Calculated properties

WMo3O12 [Cm, #8]; r2SCAN+rVV10 (remark: doubtful); CBM effective mass 0.92 m_0
ScCoC2 [P4/nmm]; PBEsol; ΔE_f -0.42 eV/atom